DFT (r2SCAN) gives the lithium phosphide LiP (#14) an electron polaron coupling constant α of 0.666, an E$_b$ (electron polaron) of 27 meV, an effective mass of the electron polaron of 0.56 m_0, a Fröhlich α (holes) of 0.763, a binding energy of the hole polaron of 30 meV and a polaron effective mass m$_p$* (holes) of 0.68 m_0.

DFT (r2SCAN) predicts that SrCa3Si2 (Pmc21) has an electron polaron coupling constant α of 0.507, an E$_b$ (electron polaron) of 15 meV, an effective mass of the electron polaron of 0.29 m_0, a Fröhlich α (holes) of 0.854, a binding energy of the hole polaron of 25 meV and a polaron effective mass m$_p$* (holes) of 0.76 m_0.

DFT (r2SCAN) gives beta-Na$_2$S$_2$ an electron polaron coupling constant α of 2.03, an E$_b$ (electron polaron) of 60 meV, an effective mass of the electron polaron of 0.79 m_0, a Fröhlich α (holes) of 3.84, a binding energy of the hole polaron of 117 meV and a polaron effective mass m$_p$* (holes) of 8.5 m_0.

r2SCAN+rVV10 and r2SCAN predicts that the strontium tin arsenide Sr$_{14}$Sn$_3$As$_{12}$ (#146) has an electron polaron coupling constant α of 1.53, an E$_b$ (electron polaron) of 32 meV and an average LO phonon energy of 21 meV.

DFT (r2SCAN) predicts that wurtzite-derived Mg$_2$PN$_3$ has an electron polaron coupling constant α of 1.11, an E$_b$ (electron polaron) of 104 meV, an effective mass of the electron polaron of 0.49 m_0, a Fröhlich α (holes) of 2.10, a binding energy of the hole polaron of 200 meV and a polaron effective mass m$_p$* (holes) of 2.2 m_0.

r2SCAN+rVV10 and r2SCAN gives the cadmium zinc telluride Cd$_7$ZnTe$_8$ (#216) an electron polaron coupling constant α of 0.290, an E$_b$ (electron polaron) of 6.1 meV, an effective mass of the electron polaron of 0.099 m_0, a Fröhlich α (holes) of 0.712, a binding energy of the hole polaron of 15 meV and a polaron effective mass m$_p$* (holes) of 0.72 m_0.

DFT (r2SCAN) predicts that CaSn2O5 (Cmcm) has an electron polaron coupling constant α of 1.28, an E$_b$ (electron polaron) of 91 meV, an effective mass of the electron polaron of 0.38 m_0, a Fröhlich α (holes) of 4.98, a binding energy of the hole polaron of 378 meV and an average LO phonon energy of 70 meV.

DFT (r2SCAN) gives β-CdC$_2$O$_4$ an electron polaron coupling constant α of 8.45 and an average LO phonon energy of 38 meV.